Simulation summary

PET-OMAD-S (machine-learned potential) gives Rb1 Rh1 Se2 [R3m] a volume of the unit cell (hexagonal axes) of 280.9 Å³ and a number of atoms in the cell of 12. PBEsol gives RbCdSb [P4/nmm] a volume of the unit cell of 198.9 Å³ and a number of formula units Z of 2. PET-OMat-S (machine-learned potential) predicts that Ir1 Nb3 Ni2 [P4/mmm] has a volume of the unit cell (Z = 1) of 90.32 Å³ and a volume per atom of 15.05 Å³. PBEsol gives CuV2Se4 [C2/m] a volume of the unit cell (14 atoms) of 239.8 Å³ and a volume per atom of 17.13 Å³. PBEsol predicts that Cu2 S3 Se1 Sn1 Zn1 [P1] has a volume of the unit cell of 161.7 Å³ and a number of atoms in the cell of 8. PET-OMat-S (machine-learned potential) gives Au3Cd [I4/mmm] a volume of the unit cell (Z = 2) of 148.6 Å³. r2SCAN gives CuAu-ordered GaInSb$_{2}$ [P$\bar{4}$m2] a volume of the unit cell of 127.8 Å³ and a number of formula units Z of 1. r2SCAN+rVV10 gives As1 Cs9 Te3 [P2/m] a volume of the unit cell (Z = 2) of 1366 Å³. PBEsol gives Ca2NH [R-3m] a volume of the unit cell (hexagonal axes) of 186.7 Å³, a number of formula units Z of 3 and a volume per atom of 15.56 Å³. LDA predicts that Br4 Ca2 Cd1 I2 [C2/m] has a volume of the unit cell of 571.6 Å³ and a number of atoms in the cell of 18. LDA predicts that Al1 In5 P4 Sb2 [P3m1] has a volume of the unit cell (12 atoms) of 321.2 Å³. SevenNet-l3i5 (machine-learned potential) gives Ti2W2CoAl7 [Imm2] a volume of the unit cell (24 atoms) of 355.9 Å³ and a volume per atom of 14.83 Å³. rVV10 predicts that Br6 Mg1 Sc2 [C2/m] has a volume of the unit cell of 483.3 Å³ and a number of atoms in the cell of 18. HSE06 predicts that O2 Ti1 [Pbcn] has a volume of the unit cell (Z = 8) of 244.8 Å³ and a volume per atom of 10.20 Å³. r2SCAN predicts that CaHf2P3 [P-3m1] has a volume of the unit cell of 118.6 Å³, a number of atoms in the cell of 6 and a volume per atom of 19.76 Å³. r2SCAN gives Al1 Au1 Cd2 S4 [I$\bar{4}$2m] a volume of the unit cell of 367.7 Å³ and a number of atoms in the cell of 16. r2SCAN gives Po1 Re1 S1 [F$\bar{4}$3m] a volume of the unit cell of 1107 Å³ and a number of formula units Z of 16. PBEsol gives Ni1 Pd1 Si1 [P$\bar{6}$2m] a volume of the unit cell of 110.8 Å³ and a number of atoms in the cell of 9. PET-MAD-S 1.6 (machine-learned potential) gives Hg3 S1 Se2 [P31m] a volume of the unit cell (12 atoms) of 342.6 Å³. r2SCAN+U predicts that Mn3 O4 Sr1 [I$\bar{4}$2m] has a volume of the unit cell (16 atoms) of 221.6 Å³ and a volume per atom of 13.85 Å³. PBE0 gives body-centered cubic Ta a volume of the unit cell (2 atoms) of 36.24 Å³ and a volume per atom of 18.12 Å³. SevenNet-0 (machine-learned potential) gives Na4 O4 Ti1 [P$\bar{1}$] a volume of the unit cell of 261.6 Å³, a number of atoms in the cell of 18 and a volume per atom of 14.53 Å³. MACE-MPA-0 (machine-learned potential) predicts that Al1 Ti1 [R$\bar{3}$m] has a volume of the unit cell (hexagonal axes) of 99.82 Å³, a number of formula units Z of 3 and a volume per atom of 16.64 Å³. PBE+D3(BJ) predicts that Au1 Li1 S1 [Fddd] has a volume of the unit cell (Z = 16) of 867.0 Å³.